* monoclinic WO3 in P21/c, holes: HSE06 + SOC highest power factor over relaxation time (300 K) 20 ×10¹⁰ W/(m K² s), highest power factor over relaxation time (600 K) 50 ×10¹⁰ W/(m K² s), highest power factor over relaxation time (900 K) 67 ×10¹⁰ W/(m K² s)
* AgInGeSe4 in I-4, p-type carriers: HSE06 + SOC highest power factor over relaxation time (with a coefficient of at least 100 microvolt per K, 300 K) 12 ×10¹⁰ W/(m K² s)
* thallium molybdenum telluride (TlMo3Te3) in P63/m, electrons in the conduction band: r²SCAN + SOC (remark: The undoped crystal's own electrons and holes change the coefficient by 10 μV/K or more up to 10²⁰ per cm³ at 300 K, up to 10²¹ at 600 K and up to 10²¹ at 900 K, and the second set's often at heavier doping and lower temperature too. Those values, of which some even have their sign reversed, hang on the overlap, and on giving electrons and holes the same relaxation time. r2SCAN can close a real gap. HSE06 gives these bands no gap) highest power factor over relaxation time (300 K) 2.4 ×10¹⁰ W/(m K² s), highest power factor over relaxation time (600 K) 1.6 ×10¹⁰ W/(m K² s), highest power factor over relaxation time (900 K) 2.3 ×10¹⁰ W/(m K² s)
* magnesium gallium sulfide (Mg2Ga2S5) in P-3m1, p-type carriers: r²SCAN + SOC highest power factor over relaxation time (300 K) 9.1 ×10¹⁰ W/(m K² s), highest power factor over relaxation time (600 K) 20 ×10¹⁰ W/(m K² s), highest power factor over relaxation time (900 K) 32 ×10¹⁰ W/(m K² s)
* AgMgGaSe3 in Cm, electrons: r²SCAN + SOC (remark: The undoped crystal's own electrons and holes change the coefficient by 10 μV/K or more up to 10¹⁸ per cm³ at 900 K, and the second set's often at heavier doping and lower temperature too. Those values hang on the gap, and on giving electrons and holes the same relaxation time. r2SCAN usually makes a gap too narrow. HSE06 gives these bands a gap of 1.30 eV) highest power factor over relaxation time (with a coefficient of at least 100 microvolt per K, 600 K) 4.4 ×10¹⁰ W/(m K² s)
* MgCdSi2P4 in I-4, p-type carriers: HSE06 + SOC highest power factor over relaxation time (300 K) 39 ×10¹⁰ W/(m K² s), highest power factor over relaxation time (600 K) 65 ×10¹⁰ W/(m K² s), highest power factor over relaxation time (900 K) 73 ×10¹⁰ W/(m K² s)
* BaPtGe in P213, holes: HSE06 + SOC highest power factor over relaxation time (300 K) 0.55 ×10¹⁰ W/(m K² s), highest power factor over relaxation time (600 K) 2.1 ×10¹⁰ W/(m K² s), highest power factor over relaxation time (900 K) 4.6 ×10¹⁰ W/(m K² s)
* CdZnSeS in P3m1, electrons in the conduction band: HSE06 + SOC highest power factor over relaxation time (300 K) 1.6 ×10¹⁰ W/(m K² s), highest power factor over relaxation time (600 K) 4.3 ×10¹⁰ W/(m K² s), highest power factor over relaxation time (900 K) 7.8 ×10¹⁰ W/(m K² s)